{"compound": "YPd₅Sn", "space_group": "No. 123", "system": "neutral Pd_Sn center, calculated in a cell of 28 atoms", "method": "HSE", "density of states within about 0.4 eV of the Fermi energy [states/eV per atom]": 0.284}
{"compound": "cubic InSb (110)/tetragonal AgAlSe₂ (101) junction", "method": "r2SCAN+rVV10 with HSE06 band edges", "valence band offset Ev(film) − Ev(substrate) [eV]": 1.16, "conduction band offset Ec(film) − Ec(substrate) [eV]": -1.07}
{"compound": "monolayer h-BN on Sc(10-10)", "method": "r2SCAN+rVV10", "work per unit area to rigidly separate the interface [J m-2]": 1.347, "equilibrium interlayer distance deq [Å]": 2.273, "work function Φ of the contact [eV]": 3.669, "vacuum level with the sheet relative to that without it [eV]": -0.768}
{"compound": "RbGe₂SbCl₈", "space_group": "No. 2", "method": "r2SCAN+rVV10", "Ge quadrupolar coupling magnitude [MHz]": 72.7, "highest NQR transition frequency for Ge [MHz]": 12.1, "electric field gradient Vzz at Sb [×10²¹ V/m²]": -11.5, "EFG asymmetry (Sb)": 0.33, "Sb quadrupolar coupling magnitude [MHz]": 150, "highest NQR transition frequency for Sb [MHz]": 44.2}